We ran r²SCAN on MoSi2(001)/Si(110) interface with Pt substituted for Mo (impurity sheet density 1.59×10¹⁴ cm⁻²) (remark: the contact is strongly strained; a lone dopant may differ; an idealized interface; this method failed its lab check) and found that its energy on the substitutional site in the interior of Si relative to the main interface site is 1.37 eV, its substitutional impurity energy in the second atomic plane of silicon, referenced to the principal interface site is -0.03 eV, its site energy when replacing molybdenum in the second atomic layer of MoSi2, with the main interface site taken as zero is 0.00 eV and its ΔE (substituting for Mo in bulk MoSi2, relative to the main interface site) is 1.33 eV. When Ge substituting for Ga at the Al(001)/GaAs(001) interface, As-terminated (impurity sheet density 1.56×10¹⁴ cm⁻²) is calculated with HSE (remark: an idealized interface; the same calculation in r2SCAN failed its lab check on Si and Ge), the ΔE (substituting for Ga in bulk GaAs, relative to the main interface site) is 0.70 eV, the energy to move the impurity from the main interface site to the Ga site in the fourth atomic layer of GaAs is 0.28 eV and the site energy when replacing gallium in the second atomic layer of GaAs, with the main interface site taken as zero is 0.00 eV.